{"formula": "Co₅LaP₃", "sg": "No. 63", "xc": "PBE", "conventional cell volume [Å³]": 474.8, "number of formula units Z": 4}
{"formula": "AlTc₃Y₂", "sg": "No. 166", "xc": "r2SCAN", "cell volume (hexagonal axes, Z = 3) [Å³]": 332.1, "volume per atom [Å³]": 18.45}
{"formula": "GaP", "xc": "PBE", "volume of the unit cell (8 atoms) [Å³]": 168.4}
{"formula": "AgAl₂S₄", "sg": "No. 111", "xc": "BLYP", "conventional cell volume [Å³]": 167.6, "number of formula units Z": 1, "volume per atom [Å³]": 23.94}
{"formula": "Li5Sn7", "sg": "I4mm", "xc": "PET-MAD-S 1.6 (machine-learned potential)", "volume of the conventional unit cell (24 atoms) [Å³]": 542.0, "volume per atom [Å³]": 22.58}
{"formula": "CoNa₃O₂", "sg": "No. 136", "xc": "r2SCAN", "unit cell volume (24 atoms) [Å³]": 398.7}
{"formula": "Mo₂NbS₈W", "sg": "No. 25", "xc": "GFN1-xTB (tight binding)", "unit cell volume (12 atoms) [Å³]": 205.3}
{"formula": "TiSiO4", "sg": "Cmmm", "xc": "LDA", "cell volume (Z = 2) [Å³]": 107.3}
{"formula": "Mn₆Mo₂NbSi₃", "sg": "No. 12", "xc": "HSE06", "unit-cell volume [Å³]": 284.8, "number of formula units Z": 2, "volume per atom [Å³]": 11.87}
{"formula": "Fe4CoNi3", "sg": "P4/mmm", "xc": "r2SCAN", "cell volume V (Z = 1) [Å³]": 89.74}
{"formula": "ordered In₀.₇₅Ga₀.₂₅Se", "sg": "No. 6", "xc": "MACE-MPA-0+D3(BJ) (machine-learned potential)", "volume of the unit cell (8 atoms) [Å³]": 230.9, "volume per atom [Å³]": 28.86}
{"formula": "Cd₂SnTe₃", "sg": "No. 160", "xc": "r2SCAN", "cell volume V (hexagonal axes, 18 atoms) [Å³]": 627.8}